Values from experiment

[measured] TeO2 (α (paratellurite), P41212, 12 atoms per cell, Guinier X-ray powder diffraction): unit cell volume = 176.4 Å³, or 14.70 Å³ per atom